Ag₃Ni₂RhO₆ (space group C2/m) by r2SCAN+U → unit cell volume (Z = 2) 289.2 Å³
Mg5Zn2O7 (space group R-3m) by DFT-PBEsol → unit cell volume (hexagonal axes) 397.0 Å³, number of atoms in the cell 42
MgAg₂TiS₄ (space group I4̄2m) by DFT (r2SCAN) → unit cell volume 363.2 Å³, number of formula units Z 2
VTcOsP (space group I4̄) by DFT (r2SCAN) → unit cell volume 420.2 Å³, number of atoms in the cell 32, volume per atom 13.13 Å³